tetragonal barium silver chloride (BaAg2Cl8) in I422 / MS0 / cell volume 656.6 Å³ / number of atoms in the cell 22
Li3TaSe2Te2 in F-43m / DFT (PBEsol) / volume of the unit cell (Z = 8) 2081 Å³ / volume per atom 32.52 Å³
trigonal HgZn2SSe2 in P3m1 / DFT-LDA / cell volume (6 atoms) 134.5 Å³
Ag7AuAl2Sb in Cm / DFT (PBEsol) / conventional cell volume (22 atoms) 376.4 Å³
triclinic Ni4Cu7Zn intermetallic in P-1 / r2SCAN meta-GGA / conventional cell volume (12 atoms) 133.9 Å³
monoclinic iridium palladium nickel silicide (Ir2PdNiSi4) in Pm / CHGNet 0.3.0 (machine-learned potential) / unit cell volume 113.0 Å³ / number of atoms in the cell 8
orthorhombic Ca2Pd2Sn intermetallic in Immm / r2SCAN-L / unit-cell volume 230.4 Å³ / number of atoms in the cell 10
HfNbCS in P-6m2 / PET-OMat-S (machine-learned potential) / unit-cell volume (Z = 2) 115.4 Å³
orthorhombic cobalt palladium nickel arsenide (CoPd2Ni3As3) in Amm2 / PET-OMat-S (machine-learned potential) / unit cell volume (18 atoms) 242.0 Å³
In3Ga2P4As in I-4m2 / GFN1-xTB (tight binding) / volume of the conventional unit cell (20 atoms) 494.8 Å³
2-MnP4 in P-1 / SCAN / unit cell volume (Z = 2) 143.6 Å³
tetragonal radium copper nitride (RaCuN) in P42/mmc / r2SCAN+rVV10 / unit cell volume (Z = 2) 123.0 Å³